DFT results

crystal	space group	expt.	theory	remark	result
Mn3F8	P2	-	r2SCAN+U	-	largest atomic moment 4.14 μB; magnetisation 1.06 T; lead of parallel spins over the best other order 3 meV per magnetic atom
6H-SiC	P63mc	SiC (cubic, F-43m): smallest direct gap 6.0 eV (300 K)	GFN1-xTB (tight binding)	-	computed smallest direct gap 2.961 eV
Ti2Pt2GeSi	P-4m2	-	PBEsol	doubtful	static dielectric constant 23.5
CrF2O8P2V	No. 2	-	r2SCAN+U	-	volume 11.7 Å³ per atom